Calculations on p-type transport in BaCa$_{2}$MgSi$_{2}$O$_{8}$ (P-3) with r2SCAN with spin–orbit coupling (remark: The holes are so heavy that they may hop rather than move in bands, which the calculation assumes) yield a S at carrier concentration 1e+18 cm⁻³ and T = 300 K of 778 uV/K, a S at carrier concentration 1e+19 cm⁻³ and T = 300 K of 580 uV/K, a S at carrier concentration 1e+20 cm⁻³ and T = 300 K of 383 uV/K and a S at carrier concentration 1e+21 cm⁻³ and T = 300 K of 192 uV/K.
Calculations on scandium aluminum fluoride (ScAlF$_{6}$) (Fm-3m) with r2SCAN yield a magnetization M of 0.0 μB/atom.
Calculations on yttrium indium oxide (Y$_{3}$InO$_{6}$) (R-3) with r2SCAN yield an ion-clamped dielectric constant of 3.80, an ε$_{ionic}$ of 7.76, a refractive index n of 1.95, an optical birefringence of 0.020, a below-gap reflectance of 0.104 and an electronic part of the polarisability (α$_{el}$) of 16.7 Å³ per formula unit.
Calculations on rubidium silver copper sulfide (RbAg$_{2}$CuS$_{2}$) (I4/mmm) with r2SCAN yield a lowest optical phonon frequency at Γ (imaginary shown as negative) of -43.57 1/cm.
Calculations on CaTiSeO$_{6}$ (P-31c) with r2SCAN yield an O quadrupolar coupling constant C$_{Q}$ (absolute value) of 8.07 MHz and a highest-frequency O NQR line of 2.40 MHz.
Calculations on AgScSe2 (P-3m1) with r2SCAN yield a percentage lattice strain Δa/a at 1% volume dilatation of 0.32 and a percent expansion of the c axis for 1% volume expansion of 0.36.
Calculations on N replacing S in zinc sulfide (ZnS) (P3m1) (site 1b at 1/3 2/3 0.84, in the growth that favours it most) with r2SCAN with HSE06 band edges (remark: further charges may be stable) yield a formation energy (E$_{F}$ = E$_{g}$/2) of 1.48 eV.
With r2SCAN+rVV10, we obtain for potassium cerium plutonium sulfide (K$_{3}$Ce$_{3}$PuS$_{8}$) (R-3m) (remark: One compound that might be among its lowest competing phases, CePu2S5 (structure by analogy, space group Pna2_1, with 32 atoms in its primitive cell), went uncalculated, so the energy above the hull may be too low) an energy above the convex hull of 17 meV/atom.